Calculated properties

- CdPd2 in P6_3/mmc: DFT-LDA DOS within ~0.2 eV of EF 0.353 states/eV per atom
- BiNbO8Sc2 in Cmmm: r²SCAN CBM effective mass 0.53 m_e
- Cs2La2S6U in C2/m: r2SCAN+rVV10 electron mass parallel to the a-axis 4.1 m_e, electron m* (∥ b) 5.6 m_e
- BiGe2SbSe5 in Cm: DFT-LDA (remark: doubtful: the cell and its end members may not have kept one structure) excess enthalpy over a mechanical mixture of Cm Ge2Bi2Se5 and Cm Ge2Sb2Se5 1.925 meV atom⁻¹